AcFeO₄Sr [I4mm], 120° spiral magnetic order / PBEsol / magnetic moment per atom: 0.0 μB/atom
CuTaS3 [Pnma], (102) surface, ending in Cu over S, S, S, Ta, Ta, S and Cu / r²SCAN / empty surface state depth below EC: 0.48 eV / half the trace of the surface stress tensor (tensile positive): 0.2 N/m
B₂NiO₆Pd [R3̄] / r²SCAN+U shifted to the HSE06 gap / direct absorption edge (α = 1 μm⁻¹): 3.18 eV / theoretical E_onset − Eg: 0.12 eV / direct absorption edge (α = 10 μm⁻¹): 3.27 eV / optical absorption coefficient for vertical transitions at a wavelength of 589 nm: 0.00 per μm / photovoltaic efficiency limit of a 0.5 μm film from direct optical transitions: 2.8 %
Tl₂Zr(100) slab [P4/mmm] / r²SCAN / surface energy σ: 0.8 J/m2
F₆RhSr [P1̄] / r²SCAN / frequency of the highest phonon mode: 664 cm^-1 / highest zone-center longitudinal optical phonon frequency: 652 cm^-1 / average phonon frequency ⟨ω⟩: 284 cm^-1 / equivalent Debye temperature for the first phonon frequency moment: 545 K / widest gap in the phonon density of states: 154 cm^-1 / vibrational energy at 0 K: 52.8 meV atom⁻¹
Te₂Y₇ [Pnma] / r²SCAN+rVV10 / n(Y 4d) per atom summed over filled states: 2.1 / Y 4d-band center vs. EF (occupied states): -1.25 eV / n(Te 5s) per atom summed over filled states: 1.6 / Te 5s-band center vs. EF (occupied states): -12.40 eV / n(Te 5p) per atom summed over filled states: 4.5 / Te 5p-band center vs. EF (occupied states): -4.16 eV
ClLiO₄ [Pnma] / LAK / E_form: -0.7 eV atom⁻¹ [observed: formation enthalpy = -381 kJ/mol (298.15 K)]
Gd₂HfO₅ [Cmcm] / Meep, on r²SCAN with the gap of HSE06 / wire-grid polarizer extinction ratio at 193 nm: 5.9 dB / pass-axis transmittance of the wire grid at 193 nm: 62 %